Calculated properties

Crystal  Space group  System  Method  Result
BaBr<sub>6</sub>NaNp  P-31c, no. 163  -  r2SCAN+U  energy above the hull (EAH) 44 meV/atom; crystallographic density D<sub>x</sub> 4.28 g/cm^3
Hf3WCo2Ge3  Amm2  on the lattice of Ti3WCo2Ge3  HLE17  N(E) within ~0.2 eV of E<sub>F</sub> 0.503 states/eV per atom
BaS<sub>4</sub>Y<sub>2</sub>  P-4m2, no. 115  (0 0 1) surface plane  r2SCAN+rVV10  surface ionization energy 6.29 eV
CsF<sub>6</sub>MgTi  Imma, no. 74  -  HSE  calculated direct gap E<sub>g</sub>^dir 3.24 eV
Fe<sub>2</sub>Li<sub>5</sub>Mn<sub>3</sub>O<sub>10</sub>  P-1, no. 2  -  r2SCAN+U  number of electrons in occupied 3d states per Mn atom 4.9; occupied Mn 3d band center relative to the valence band maximum -3.79 eV; number of electrons in occupied 3d states per Fe atom 5.7; occupied Fe 3d band center relative to the valence band maximum -6.07 eV; number of electrons in occupied 2p states per O atom 5.2; occupied O 2p band center relative to the valence band maximum -3.36 eV
Ag2SnGeS4  Pmn21  -  r²SCAN  stiffness coefficient c<sub>11</sub> 119 GPa; stiffness coefficient c<sub>12</sub> 30.8 GPa; stiffness coefficient c<sub>13</sub> 31.8 GPa; stiffness coefficient c<sub>22</sub> 58.7 GPa; stiffness coefficient c<sub>23</sub> 21.9 GPa; stiffness coefficient c<sub>33</sub> 70.5 GPa
ordered YCuGe<sub>0.5</sub>Si<sub>0.5</sub>  P-6m2, no. 187  -  r²SCAN  Cu–Ge nearest-neighbor distance 2.39 Å; Cu–Si nearest-neighbor distance 2.39 Å; Y–Cu nearest-neighbor distance 3.05 Å
inverse Heusler GeMn<sub>2</sub>Ni  -  -  r²SCAN  real permittivity ε′ at 633 nm 6.8; imaginary part of the relative permittivity at 633 nm 15
Nb<sub>4</sub>O<sub>6</sub>Sr  P4/mmm, no. 123  -  r²SCAN  average net Bader charge per Sr atom 1.67 e; average net Bader charge per Nb atom 1.57 e; average net Bader charge per O atom -1.33 e
AlO<sub>3</sub>V  R-3, no. 148  start: r²SCAN  G0W0 from r2SCAN  G0W0 quasiparticle band gap (r2SCAN starting point) 1.58 eV; smallest same-spin direct gap from G0W0 on top of r²SCAN 1.61 eV; exchange splitting of the conduction band minimum from G0W0 on top of r2SCAN 0.00 eV; exchange splitting of the valence band maximum from G₀W₀ on top of r²SCAN 0.00 eV
As<sub>2</sub>Au<sub>3</sub>CsRb<sub>2</sub>  R-3m, no. 166  -  GGA-PBEsol  orientationally averaged effective hole mass (harmonic average) 0.574 m0; G<sub>Hill</sub> 10.00 GPa; polycrystalline Young's modulus (Hill) 26.21 GPa; single-crystal elastic constant C11 33.89 GPa; single-crystal elastic constant C12 11.72 GPa
BiF<sub>2</sub>InO<sub>2</sub>  P2/c, no. 13  (0 1 0) surface plane  r2SCAN+rVV10  surface ionization energy 7.93 eV
NiInSn3  C2/m  -  r²SCAN  unscreened Drude plasma energy 4.08 eV; lowest principal unscreened plasma frequency 3.72 eV; lowest plasmon energy ħω_pl 13.41 eV; LSPR quality factor −ε′/ε″ (λ = 633 nm) 0.56; α<sub>s</sub> (opaque sample) 26 %; daylight transmission at 10 nm thickness 11 %
Al<sub>2</sub>B<sub>2</sub>Cr<sub>2</sub>Ir  Cmmm, no. 65  -  r²SCAN  stiffness coefficient c<sub>11</sub> 510 GPa; stiffness coefficient c<sub>12</sub> 134 GPa; stiffness coefficient c<sub>13</sub> 120 GPa; stiffness coefficient c<sub>22</sub> 452 GPa; stiffness coefficient c<sub>23</sub> 133 GPa; stiffness coefficient c<sub>33</sub> 474 GPa
Ga<sub>4</sub>Mg<sub>3</sub>Pd<sub>2</sub>  C2/m, no. 12  -  r²SCAN  bulk resistivity times mean free path along the axis where the product is largest 16.0 ×10⁻¹⁶ Ω m²
Cs2KSbF6  I4/m  -  rev-vdW-DF2  crystallographic density D<sub>x</sub> 4.19 g/cm^3; signed distance to the hull of all other phases (positive above) 24 meV/atom